Calculated properties

HfTiBi4 (I422) was studied in r²SCAN+rVV10, where its DOS at EF with SOC equals 0.53 per eV per atom.

Within r²SCAN+U, Ac3Cu2CoO9 (P-3m1) is found to have a DOS at EF with SOC of 0.05 per eV per atom.

CuAu4Ge (C2/m) was studied in r²SCAN, where its DOS at EF with SOC equals 0.30 per eV per atom.

Hf4C2PS (P-6m2) was studied in r²SCAN, where its DOS at EF with SOC equals 0.33 per eV per atom and its cohesive energy with SOC equals 7.06 eV atom⁻¹.

PaCo2Ir (P4/mmm) was studied in r²SCAN, where its DOS at EF with SOC equals 0.54 per eV per atom.

Ba2PdAu (Fm-3m) was studied in r²SCAN, where its DOS at EF with SOC equals 0.51 per eV per atom.

Within r²SCAN, HfTiSbAs (P-3m1) is found to have a DOS at EF with SOC of 0.32 per eV per atom.

Ba3AgAu3 (Imm2) was studied in r²SCAN, where its DOS at EF with SOC equals 0.62 per eV per atom.

Cu4InSn (F-43m) was studied in r²SCAN, where its DOS at EF with SOC equals 0.22 per eV per atom.

La6Ni3Sn14 (Pmm2) was studied in r²SCAN, where its DOS at EF with SOC equals 0.38 per eV per atom.

Y5BiSb4 (Immm) was studied in r²SCAN+rVV10, where its DOS at EF with SOC equals 0.13 per eV per atom.

Within r²SCAN, CaPt2Ge3 (C2/m) is found to have a DOS at EF with SOC of 0.32 per eV per atom.

Hf3Mn2Ga (P4/mmm) was studied in r²SCAN, where its DOS at EF with SOC equals 0.48 per eV per atom.

Within r²SCAN+rVV10, K2CeThSe4 (P2/m) is found to have a DOS at EF with SOC of 0.65 per eV per atom.

Within r²SCAN, Nb2VIr9 (P4/mmm) is found to have a DOS at EF with SOC of 0.37 per eV per atom and a cohesive energy with SOC of 6.86 eV atom⁻¹.

Within r²SCAN, LuCuSn (P6_3mc) is found to have a DOS at EF with SOC of 0.12 per eV per atom.